Computed values

Zn2NF (I-42d) was studied in r2SCAN meta-GGA, where its atomic volume equals 13.2 Å³ per atom.